DFT results

Task: estimate the DFT-PBEsol result for Ta2NbWS6 (R3).
Answer: ΔHf -0.92 eV per atom

Q: What does r2SCAN+U give for NbZrCrO6 (P4_2nm, No. 102)?
A: The ΔHf is -3.08 eV per atom.

Q: What does r2SCAN+U give for MoScO4 (Pbcn, No. 60)?
A: The ΔHf is -2.79 eV per atom.

Q: What does r2SCAN+rVV10 give for NpInNaBr6 (P-31c, No. 163)?
A: The ΔHf is -1.47 eV per atom.

Task: estimate the PET-OMat-S (machine-learned potential) result for Sc4BiSe3 (Pmmm).
Answer: ΔHf -1.31 eV per atom

Q: What does r2SCAN+rVV10 give for LuCsSe2 (R-3m, No. 166)?
A: The ΔHf is -1.97 eV per atom.

Q: What does DFT (r2SCAN) give for Pd2SrBa4 (Ima2, No. 46)?
A: The ΔHf is -0.33 eV per atom.

Q: What does r2SCAN+U give for Y2MnF8 (C2/m)?
A: The ΔHf is -4.03 eV per atom.

Task: estimate the r2SCAN+U result for TiNaF4 (Pbcn, No. 60).
Answer: ΔHf -3.50 eV per atom

Q: What does r2SCAN+U give for Ru2CuO6 (Immm, No. 71)?
A: The ΔHf is -1.04 eV per atom.

Q: What does r2SCAN+rVV10 give for In4Cu2Ba14N7 (P2/m, No. 10)?
A: The ΔHf is -0.58 eV per atom.

Q: What does DFT (r2SCAN) give for Tl5Tb3 (Cmcm, No. 63)?
A: The ΔHf is -0.43 eV per atom.